DFT results

CeAsO3 [P2_1/c] by r2SCAN+U → conventional cell volume (Z = 8) 574.4 Å³
SnO2 [P42/nmc] by r²SCAN → unit-cell volume (6 atoms) 68.39 Å³, volume per atom 11.40 Å³